{"formula": "Ho3Co2Ge3", "sg": "Cmcm", "xc": "r2SCAN", "remark": "4f moments left out", "log moment slope with log volume": 1.53, "hydrostatic bulk modulus [GPa]": 102}
{"formula": "cubic TaN (100) on KCl (100), fit 2", "xc": "r2SCAN+rVV10", "remark": "this method failed a lab check: work of separation", "work of separation [J/m²]": 0.465}